DFT results

L12 TaCo₃ (#221)
functional: PET-MAD-S 1.6 (machine-learned potential)
cell volume: 46.72 Å³
number of formula units Z: 1
volume per atom: 11.68 Å³

tin dioxide (SnO₂) (#180)
functional: PBE
unit cell volume: 209.3 Å³
number of atoms in the cell: 9

Na₅Cl₄Br (#166)
functional: PET-OMat-S (machine-learned potential)
cell volume V (hexagonal axes): 719.1 Å³
number of formula units Z: 3
volume per atom: 23.97 Å³

nickel mononitride (NiN) (#216)
functional: PET-OMat-S (machine-learned potential)
conventional cell volume: 80.42 Å³
number of formula units Z: 4

iridium oxide (IrO₂) (#136)
functional: mBEEF
volume of the conventional unit cell: 63.30 Å³
number of formula units Z: 2

double perovskite barium magnesium tungstate
functional: PET-OMAD-S+D3(BJ) (machine-learned potential)
unit cell volume (40 atoms): 516.2 Å³
volume per atom: 12.90 Å³

Be₂Pr₂GeO₇ (#113)
functional: r²SCAN
remark: not the ground state
cell volume V: 282.4 Å³
number of atoms in the cell: 24
volume per atom: 11.77 Å³

Y₄Fe₂In₅ (#10)
functional: r²SCAN
unit cell volume: 264.6 Å³
number of formula units Z: 1
volume per atom: 24.05 Å³

MnO (F-43m)
functional: r²SCAN+U
cell volume: 105.8 Å³
number of formula units Z: 4

ScPt2Zn2Ga2 (R-3m)
functional: PET-MAD-S 1.6 (machine-learned potential)
volume of the conventional unit cell (hexagonal axes, 21 atoms): 342.2 Å³

cubic zirconia (#225)
functional: SevenNet-0 (machine-learned potential)
cell volume (12 atoms): 136.5 Å³
volume per atom: 11.38 Å³

Mo₃NbO₈ (#10)
functional: PBE
cell volume: 141.2 Å³
number of formula units Z: 1

Hf₂TiO₆ (#136)
functional: r²SCAN
unit cell volume: 212.6 Å³
number of atoms in the cell: 18
volume per atom: 11.81 Å³

InAl2N3 (Cm)
functional: PBE
cell volume (24 atoms): 293.7 Å³

Pt7Co (I4/mmm)
functional: r²SCAN
remark: not the ground state
unit cell volume: 239.1 Å³
number of formula units Z: 2

ordered Sc₄ZrZn₀.₅Hg₀.₅ (#139)
functional: MACE-MPA-0 (machine-learned potential)
volume of the conventional unit cell (24 atoms): 556.4 Å³

Cs₂K₄I₅Br (#38)
functional: PBEsol
conventional cell volume (Z = 2): 1125 Å³

zinc-blende CdSe (F-43m)
functional: bond-order (force field)
cell volume V (8 atoms): 220.8 Å³

Th₂NiSi₃ (#187)
functional: r²SCAN
cell volume V (Z = 1): 119.0 Å³

TlFeCrS₃ (#11)
functional: r²SCAN
conventional cell volume: 252.2 Å³
number of formula units Z: 2

tantalum pentoxide (Ta₂O₅) (#59)
functional: LDA
cell volume: 188.3 Å³
number of formula units Z: 2

Zr₅Sn₄ (#193)
functional: r²SCAN
unit cell volume: 401.8 Å³
number of atoms in the cell: 18

Na2MgTiS4 (I-42m)
functional: HSE06
conventional cell volume: 337.9 Å³
number of atoms in the cell: 16

Cr₇MnSi₁₆ (#123)
functional: r²SCAN
unit-cell volume: 278.2 Å³
number of formula units Z: 1
volume per atom: 11.59 Å³